First-principles data

[r2SCAN] ZnCuMgAu in F-43m, no. 216: density = 9.692 g/cm³, mean distance to the nearest neighbour = 2.691 Å, lattice constant a = 6.214 Å, mean distance from the Mg site to its 8 nearest neighbours = 2.691 Å
[r2SCAN] TaRbSe2 in P-6m2, no. 187: density = 7.410 g/cm³, mean distance to the nearest neighbour = 2.808 Å, lattice constant a = 3.623 Å, lattice constant c = 8.365 Å, mean distance from the Rb site to its 6 nearest neighbours = 3.318 Å
[r2SCAN] LiTaWO6 in P-421m: density = 7.65 g/cm³, energy above competing phases = -6 meV/atom, cohesive energy = 6.51 eV/atom
[r²SCAN+rVV10] SnPbS2 in Pmc2_1, no. 26: density = 6.42 g/cm³, energy above competing phases = -2 meV/atom, cohesive energy = 3.78 eV/atom [measured: SnPbS2 (teallite, Pnma): density = 6.36 g/cm³ (measured on mineral)]
[r2SCAN] CoHo3O6 in R-3, no. 148: density = 8.46 g/cm³, energy above competing phases = 57 meV/atom
[r2SCAN] Cu2Mg3 in P-3m1, no. 164: density = 3.692 g/cm³, mean distance to the nearest neighbour = 2.600 Å, lattice constant a = 4.408 Å, lattice constant c = 5.346 Å, mean distance from the Cu site to its 11 nearest neighbours = 2.766 Å
[r2SCAN] Bi4O7 in P-1, no. 2: density = 9.15 g/cm³, energy above competing phases = -13 meV/atom, cohesive energy = 3.83 eV/atom
[r²SCANh] TbBiV2O8 in I-4m2: density = 6.01 g/cm³, energy above competing phases = 4 meV/atom
[r2SCAN] Al2YN3 in Cmc2_1, no. 36: density = 4.12 g/cm³, energy above competing phases = 99 meV/atom, cohesive energy = 5.92 eV/atom
[r2SCAN] LaIrCu in P-6m2: density = 10.36 g/cm³, mean distance to the nearest neighbour = 2.700 Å, lattice constant a = 4.263 Å, lattice constant c = 4.019 Å, mean distance from the Cu site to its 3 nearest neighbours = 2.462 Å
[PBEsol] A15 Mo3Al in Pm-3n: density = 8.78 g/cm³, energy above competing phases = -130 meV/atom, states at Fermi level = 0.42 per eV per atom [measured: density = 8.2 g/cm³]
[r2SCAN] AlCuRu in P-3m1, no. 164: density = 8.267 g/cm³, mean distance to the nearest neighbour = 2.507 Å, lattice constant a = 4.205 Å, lattice constant c = 5.026 Å, mean distance from the Ru site to its 14 nearest neighbours = 2.726 Å
[r²SCAN+rVV10] amorphous Hf0.64Sc0.28Al0.08O1.279N0.361 (remark: a learned potential made the glass): density = 7.76 g/cm³
[r2SCAN] Ni3MgSi2 in P6_3/mmc, no. 194: density = 5.80 g/cm³, energy above competing phases = 24 meV/atom, cohesive energy = 4.64 eV/atom, states at Fermi level = 0.40 per eV per atom
[r2SCAN] Eu5Zr3S12 in P-62m: density = 5.06 g/cm³
[r2SCAN] Ni2NdSb2 in I4/mmm, no. 139: density = 8.37 g/cm³
[r²SCAN+rVV10] amorphous 8.7Ta2O5–13TiO2–78.3TeO2 (mol%) (remark: a learned potential made the glass): density = 5.785 g/cm³, Young's modulus = 59.255 GPa, mean coordination of the cations = 4.559, mean bond length = 1.966 Å, formation energy = -1.699 eV/atom
[r2SCAN] Fe62Si20Zr10B8 glass (remark: a learned potential made the glass): density = 6.71 g/cm³
[r²SCAN+rVV10] amorphous 42.9Ga2O3–57.1ZnO (mol%) (remark: a learned potential made the glass): density = 5.212 g/cm³, Young's modulus = 99.594 GPa, mean coordination of the cations = 4.292, mean bond length = 1.916 Å, formation energy = -1.846 eV/atom
[r²SCAN+rVV10] amorphous 49.6Ta2O5–18.5Y2O3–31.9SiO2 (mol%) (remark: a learned potential made the glass): density = 6.10 g/cm³
[r2SCAN] HfSi2 (hafnium disilicide) in Fddd, no. 70: density = 8.12 g/cm³, energy above competing phases = 88 meV/atom, cohesive energy = 5.72 eV/atom, states at Fermi level = 0.29 per eV per atom [measured: HfSi2 (Cmcm): density = 7.981 g/cm³ (X-ray)]
[r²SCAN+rVV10] amorphous Sb50S50 (remark: a learned potential made the glass): density = 4.47 g/cm³
[r²SCAN+rVV10] amorphous Ti68La32 oxide (remark: a learned potential made the glass): density = 4.93 g/cm³
[r²SCAN+rVV10] amorphous P13Te65Se22 (remark: a learned potential made the glass): density = 5.173 g/cm³, Young's modulus = 18.953 GPa, mean coordination = 2.292, mean bond length = 2.644 Å, formation energy = 0.108 eV/atom